DFT results

Within r²SCAN+rVV10, RaHBr [#129] is found to have an E above hull of 0.0 meV/atom, an atomisation energy per atom of 3.45 eV/atom, a mass density of 6.26 g/cm3 and a ΔHf (incl. SOC) of -1.613 eV/atom.

La2RhPd3Ge4 [P-4m2] was studied in r²SCAN, where its average QTAIM charge of La equals 1.61 e, its average QTAIM charge of Rh equals -0.66 e, its average QTAIM charge of Pd equals -0.78 e and its average QTAIM charge of Ge equals -0.06 e.